{"compound": "LaNi5Zn7", "space_group": "Imm2", "system": "(001) surface", "method": "the study of adsorption in HSE06 (starting from r2SCAN's structures)", "adsorption energy of COOH by HSE06 [eV]": -1.39, "adsorption energy of COOH less that of HCOO by HSE06 [eV]": 1.447, "adsorption energy of HCOO by HSE06 [eV]": -2.84}